{"formula": "CoCu4Mo2Nb6Ni3", "sg": "Fmm2, no. 42", "xc": "r²SCAN", "mean distance from Ni to its 14 nearest neighbours [Å]": 2.804}